First-principles data

Q: What does PBEsol give for ZnMg7S6SeTe in Cm?
A: The volume of the unit cell is 757.2 Å³ and the number of formula units Z is 2.

Q: What does r²SCAN give for Cu4NaSe3 in P4/mmm?
A: The volume of the unit cell (8 atoms) is 146.1 Å³ and the volume per atom is 18.27 Å³.